Calculations on TiNi<sub>4</sub>Al<sub>3</sub> [I4/mmm] with AM05 yield a near-Fermi-level density of states (DOS, window half-width ≈ 0.2 eV) of 0.429 states/eV per atom.

With r2SCAN meta-GGA, we obtain for La2NiPt3Si4 [P-4m2] an Eliashberg coupling constant λ of 0.90, a percentage of the electron-phonon coupling constant λ from the three lowest branches of 44 %, a superconducting T<sub>c</sub> of 5.4 K, an anisotropic T<sub>c</sub> of 6.2 K, a McMillan T<sub>c</sub> of 5.9 K and a critical temperature T<sub>c</sub> estimated with the Allen–Dynes equation of 6.3 K.

With r²SCAN+U, we obtain for Ba<sub>2</sub>ScMoO<sub>6</sub> [P4<sub>2</sub>/mnm] a VB effective density of states at room temperature of 1.8e+20 per cm³, an E(VB) − E(VB−1) in the spin channel of the valence-band maximum of 0.00 eV and a magnitude of the VBM offset between spin channels of 1.54 eV.

Calculations on Sc3CoSb2 [Pnma] with r2SCAN meta-GGA yield a net spin moment of 0.0 Bohr magnetons per atom.